At the hybrid DFT (HSE06) level, the magnesium manganese aluminum oxide Mg₃₀MnAlO₃₂ in P4/mmm, No. 123 shows a sizes of the largest moments within atomic spheres (Mn) of 3.39 μB.
At the DFT (r2SCAN) level, La₄Ir₂In₅ intermetallic in P2/m, No. 10 shows a mean Bader basin volume (La) of 23.2 Å³, a mean Bader basin volume (Ir) of 26.0 Å³ and a mean Bader basin volume (In) of 31.3 Å³.
At the r2SCAN with HSE06 band edges level, a boron vacancy in B₂InO₆Sc in R3̄, No. 148 (at the allowed chemical potentials that minimize its formation energy) shows a formation energy with Fermi level at valence band top (charge -3) of 13.48 eV.
At the r2SCAN+rVV10 level, a film of bcc tungsten(110) on β-Lu₂Si₂O₇(110) shows a shortest distance across of 2.15 Å and an interface dipole of 1.56 eV.